| crystal | symmetry | method | energy above hull (E_hull) [meV atom⁻¹] | cohesive energy per atom [eV atom⁻¹] | mass per unit volume [g/cc] |
|---|---|---|---|---|---|
| ordered Ba0.8Ca0.2Cl2 | R-3m | r2SCAN+rVV10 | 33 | 4.57 | 3.40 |